Computed values

r2SCAN run on Sc₄C₂SbP [P-6m2], Bi substituting for Sb, 1 out of 4 finished: cell length a = 3.427 angstrom, lattice parameter c = 13.45 angstrom, doped-site bond distance d_avg, averaged over the 12 nearest neighbours = 3.309 angstrom, change in cell volume per atom = 0.699 %
PBEsol run on SrSb₃O₆ [R-3] finished: average volume per atom = 14.8 A^3/atom
r²SCAN+rVV10 run on U₂NaCs₃S₆ [C2/m] finished: magnetization M = 0.33 μB per atom
r2SCAN run on BiAgCs₂Br₆ double perovskite, under an applied pressure of 4 GPa finished: average volume per atom = 32.5 A^3/atom
r2SCAN run on CrPd7Cu4 [C2/m] finished: density of electronic states at εF = 0.57 per eV per atom
r²SCAN+rVV10 run on Ga₂Mg₂Se₅ [P-3m1] finished: energy above hull (E_hull) = 8 meV atom⁻¹, cohesive energy = 3.62 eV atom⁻¹, crystal density = 4.64 g/cm^3
rVV10 run on SnPbCd2Br4I4 [P-1], +0.75% biaxial strain in the (100) plane finished: strain energy = 0.425 meV atom⁻¹, average in-plane normal stress (+ tensile, − compressive) = 0.259 GPa
HSE06 run on Ni₂VSi₂ [I4/mmm], fixed TaNi₂Si₂ cell (remark: without LO-TO splitting) finished: top zone-centre optical mode = 565 cm-1
r2SCAN run on GaTi3N2 [P63/mmc], dilute Cu solute (remark: it replaces Ga) finished: dissolution energy at saturation = 0.52 eV, misfit volume ΔV = -0.4 Å³ per solute atom
PET-MAD-S 1.6+D3(BJ) (machine-learned potential) run on ZnCu₂SiS₃Se [Cm] finished: enthalpy of formation = -0.67 eV atom⁻¹
r2SCAN run on LaMgPt2Al [I-4m2] finished: energy width ΔE of the hyperbolic window = 0.00 eV, average interband contribution to Im(ε) in the 800–2500 nm range = 44
r2SCAN run on Co₂Dy₃Ge₄ [C2/m] (remark: 4f moments left out) finished: logarithmic derivative of the magnetic moment with respect to volume = 2.00, B = 99.6 GPa